Calculations on Mg3Y3IrPt2 [P-62m] with r2SCAN+D3(BJ) yield a volume of the conventional unit cell (9 atoms) of 186.0 Å³.
With optPBE-vdW, we obtain for GaSc2Al2N5 [C2] a volume of the conventional unit cell of 248.9 Å³, a number of formula units Z of 2 and a volume per atom of 12.44 Å³.
With SOGGA, we obtain for ordered Hf0.5Ti0.5Nb3 [Cmmm] a volume of the conventional unit cell (16 atoms) of 281.6 Å³.
With rev-vdW-DF2, we obtain for ZnGeAs2 [P-4m2] a volume of the conventional unit cell of 92.12 Å³ and a number of formula units Z of 1.
Calculations on CaCu9Ga4 [I4/mcm] with r2SCAN meta-GGA yield a volume of the conventional unit cell (56 atoms) of 789.6 Å³ and a volume per atom of 14.10 Å³.
Calculations on KNaLiP [F-43m] with r2SCAN meta-GGA yield a volume of the conventional unit cell of 330.2 Å³ and a number of formula units Z of 4.
Calculations on ZrPtSi2 [Pmn21] with PET-OMat-S (machine-learned potential) yield a volume of the conventional unit cell of 127.2 Å³ and a number of formula units Z of 2.
With r2SCAN meta-GGA, we obtain for Mg5CdS6 [P31m] a volume of the conventional unit cell of 277.3 Å³, a number of atoms in the cell of 12 and a volume per atom of 23.11 Å³.
With r2SCAN meta-GGA, we obtain for Ga4AsSb3 [Pmm2] a volume of the conventional unit cell of 217.8 Å³ and a number of formula units Z of 1.
Calculations on InAl2P3 [P3m1] with GGA-PBE yield a volume of the conventional unit cell (Z = 1) of 135.7 Å³.
With r2SCAN+SOC, we obtain for Ca2AuZn3 [R-3m] a volume of the conventional unit cell (hexagonal axes) of 353.8 Å³ and a number of formula units Z of 3.
Calculations on LiIrSi [I4mm] with GGA-PBE yield a volume of the conventional unit cell (6 atoms) of 74.64 Å³.
With PET-OMat-S (machine-learned potential), we obtain for ordered AlAs0.5Sb0.5 [P3m1] a volume of the conventional unit cell (12 atoms) of 321.6 Å³ and a volume per atom of 26.80 Å³.
With vdW-DF-C09, we obtain for B2 MgAg [Pm-3m] a volume of the conventional unit cell of 35.53 Å³ and a number of formula units Z of 1.
With r2SCAN+rVV10, we obtain for HfFeNiSi2 [I-4m2] a volume of the conventional unit cell of 131.7 Å³, a number of formula units Z of 2 and a volume per atom of 13.17 Å³.
Calculations on MgZn2Sb2 [P-3m1] with r2SCAN meta-GGA yield a volume of the conventional unit cell of 117.2 Å³, a number of atoms in the cell of 5 and a volume per atom of 23.45 Å³.
Calculations on NbRh [Pm-3m] with MS2 yield a volume of the conventional unit cell (2 atoms) of 31.84 Å³ and a volume per atom of 15.92 Å³.
With GGA-PBE, we obtain for Fe4P [P-43m] a volume of the conventional unit cell of 68.98 Å³ and a number of atoms in the cell of 5.
With GGA-PBE, we obtain for Sn5Si3 [P-43m] a volume of the conventional unit cell of 239.7 Å³ and a number of formula units Z of 1.
With EAM (force field), we obtain for Mo2Co3Al [Cmmm] (remark: doubtful: it relaxed to a cell whose proportions differ from the given one's by over 8%) a volume of the conventional unit cell (12 atoms) of 163.9 Å³.
With LAK, we obtain for H4B2O4 [P21/c] a volume of the conventional unit cell (40 atoms) of 348.8 Å³.
Calculations on NaV4O8 [C2/m] with r2SCAN+U yield a volume of the conventional unit cell (Z = 2) of 280.3 Å³.
With r2SCAN+D3(BJ), we obtain for SbS2 [C2/m] a volume of the conventional unit cell of 573.2 Å³, a number of atoms in the cell of 24 and a volume per atom of 23.88 Å³.
Calculations on monoclinic HfO2 [P21/c] with PET-MAD-S 1.6 (machine-learned potential) yield a volume of the conventional unit cell of 138.8 Å³, a number of formula units Z of 4 and a volume per atom of 11.57 Å³.
Calculations on Li3AuCr2O6 [C2/m] with PBE+U yield a volume of the conventional unit cell of 237.6 Å³, a number of atoms in the cell of 24 and a volume per atom of 9.900 Å³.
With r2SCAN meta-GGA, we obtain for Ca6Au2Pb [Immm] a volume of the conventional unit cell of 1106 Å³ and a number of formula units Z of 4.
Calculations on Ti10TaNb [C2/m] with HSE06 hybrid DFT yield a volume of the conventional unit cell of 418.7 Å³, a number of formula units Z of 2 and a volume per atom of 17.45 Å³.
Calculations on La2RuAlO6 [Fm-3m] with PBEsol+U yield a volume of the conventional unit cell (Z = 4) of 453.5 Å³.
Calculations on Zn3HfTi2N6 [C2/m] with r2SCAN meta-GGA yield a volume of the conventional unit cell of 246.4 Å³, a number of formula units Z of 2 and a volume per atom of 10.27 Å³.
Calculations on B2 ScIr with r2SCAN meta-GGA yield a volume of the conventional unit cell (Z = 1) of 33.14 Å³.
Calculations on Fr2PI5 [I4mm] with GGA-PBEsol yield a volume of the conventional unit cell of 744.1 Å³ and a number of formula units Z of 2.
With HSEsol, we obtain for SrH4O2Br2 [C2/m] a volume of the conventional unit cell of 375.2 Å³ and a number of formula units Z of 2.